Formula & Space group & System & Method & Remark & Result \\
\hline
monoclinic LaInGeS4 & P21 & v_{Ge} & r2SCAN+rVV10 with HSE06 band edges & - & zero-phonon line energy E_ZPL for capture of an electron by the defect with charge -1 1.61 eV; relaxation energy for electron capture in charge state -1 0.60 eV; avg. phonon energy (e⁻ capture at q = -1) 24 meV; HR factor S, lower limit (e⁻ capture, charge state -1) 24.9; classical barrier for nonradiative electron capture in the -1 charge state 0.42 eV; E_em (radiative e⁻ capture, initial charge -1) 1.01 eV \\
Ba2InSbO6 & Fm-3m & Mg on In's site & r2SCAN with HSE06 band edges & further charges may be stable & zero-phonon line energy E_ZPL for capture of an electron by the defect with charge 0 1.89 eV; relaxation energy for electron capture in charge state 0 0.91 eV; avg. phonon energy (e⁻ capture at q = 0) 52 meV; HR factor S, lower limit (e⁻ capture, charge state 0) 17.4; classical barrier for nonradiative electron capture in the 0 charge state 0.26 eV; E_em (radiative e⁻ capture, initial charge 0) 0.97 eV \\
cubic lithium orthoniobate (Li3NbO4) & I-43m & Cl_{O}, Wyckoff site 24g, x = 0.12, y = 0.12, z = 0.64 & r2SCAN with HSE06 band edges & - & E_ZPL (hole capture, initial charge 0) 4.45 eV; lattice relaxation energy for hole capture by the 0 charge state 1.16 eV; average phonon energy for hole capture in charge state 0 70 meV; lower-bound Huang-Rhys factor for capture of a hole by the defect with charge 0 16.5; vertical emission energy for radiative hole capture by the 0 state 3.28 eV \\
monoclinic Ca3Ga2N4 & C2/c & C_{N}, crystallographic site 8f, atomic coordinates (0.12, 0.33, 0.02) & r2SCAN with HSE06 band edges & - & zero-phonon line energy E_ZPL for capture of an electron by the defect with charge 0 2.04 eV; relaxation energy for electron capture in charge state 0 0.60 eV; avg. phonon energy (e⁻ capture at q = 0) 51 meV; E_em (radiative e⁻ capture, initial charge 0) 1.43 eV \\
ThNI & P4/nmm & I vacancy & r2SCAN+rVV10 with HSE06 band edges & further charges may be stable & E_ZPL (hole capture, initial charge 0) 2.73 eV; lattice relaxation energy for hole capture by the 0 charge state 0.48 eV; average phonon energy for hole capture in charge state 0 44 meV; lower-bound Huang-Rhys factor for capture of a hole by the defect with charge 0 10.9; classical barrier for nonradiative hole capture in charge state 0 2.60 eV; vertical emission energy for radiative hole capture by the 0 state 2.24 eV \\
BaB2Se4 & Cc & Br on Se's site, site 4a at 0.1 0.22 0.53 & r2SCAN+rVV10 with HSE06 band edges & - & E_ZPL (hole capture, initial charge 0) 2.17 eV; lattice relaxation energy for hole capture by the 0 charge state 0.92 eV; average phonon energy for hole capture in charge state 0 41 meV; classical barrier for nonradiative hole capture in charge state 0 0.42 eV; vertical emission energy for radiative hole capture by the 0 state 1.25 eV; 300 K emission peak width (FWHM) for capture of a VBM hole by the 0 charge state 0.56 eV \\
monoclinic AgIn(SO4)2 & C2/m & C_{O}, lattice site 4i, frac. coords [0.25, 0, 0.44] & r2SCAN with HSE06 band edges & - & zero-phonon line energy E_ZPL for capture of an electron by the defect with charge +1 2.79 eV; relaxation energy for electron capture in charge state +1 1.13 eV; avg. phonon energy (e⁻ capture at q = +1) 86 meV; classical barrier for nonradiative electron capture in the +1 charge state 0.61 eV; E_em (radiative e⁻ capture, initial charge +1) 1.66 eV; FWHM at 300 K of the luminescence from electron capture by a centre of charge +1 0.76 eV \\
orthorhombic BWO (Bi2WO6) & Pca21 & Bi_{i} & r2SCAN with HSE06 band edges & further charges may be stable & zero-phonon line energy E_ZPL for capture of an electron by the defect with charge +5 2.01 eV; relaxation energy for electron capture in charge state +5 0.86 eV; avg. phonon energy (e⁻ capture at q = +5) 61 meV; FWHM at 300 K of the luminescence from electron capture by a centre of charge +5 0.59 eV \\